Calculated properties

When Ca₆Se₃S₂ [C2/m, No. 12] is calculated with GGA-PBEsol, the unit cell volume (22 atoms) is 570.5 Å³ and the volume per atom is 25.93 Å³.
When WNb₃O₈ [C2/m, No. 12] is calculated with PET-OMat-S (machine-learned potential), the unit cell volume is 296.8 Å³, the number of formula units Z is 2 and the volume per atom is 12.37 Å³.
We ran r²SCAN on ZnNi₂Sc [Immm, No. 71] and found that its unit cell volume is 106.9 Å³ and its number of atoms in the cell is 8.
We ran GGA-PBEsol on Al₅Co [Pmmm, No. 47] and found that its unit cell volume (Z = 1) is 86.05 Å³ and its volume per atom is 14.34 Å³.
When Rb7Br9 [P2/m] is calculated with r²SCAN, the unit cell volume (Z = 1) is 671.2 Å³.
When Li₆GeO [R-3m, No. 166] is calculated with r²SCAN, the unit cell volume (hexagonal axes, 24 atoms) is 335.0 Å³ and the volume per atom is 13.96 Å³.
We ran PET-OMAD-S (machine-learned potential) on 2H-AgGaO2 [P63/mmc] and found that its unit cell volume (8 atoms) is 95.44 Å³.
We ran MACE-MPA-0 (machine-learned potential) on AgPdO₂ [C2/m, No. 12] and found that its unit cell volume (Z = 4) is 232.1 Å³.
When RbCsSiOSeS [C2/m, No. 12] is calculated with r2SCAN+rVV10, the unit cell volume is 716.4 Å³ and the number of atoms in the cell is 24.
We ran PBE+D3(BJ) on NbVSe₄ [P-6m2, No. 187] and found that its unit cell volume (6 atoms) is 121.3 Å³.
We ran SevenNet-l3i5 (machine-learned potential) on LiKRbSb [P-6m2, No. 187] and found that its unit cell volume is 291.3 Å³, its number of atoms in the cell is 8 and its volume per atom is 36.41 Å³.
When CuFeRu2O6 [R3] is calculated with r2SCAN+U, the unit cell volume (hexagonal axes, Z = 3) is 311.4 Å³.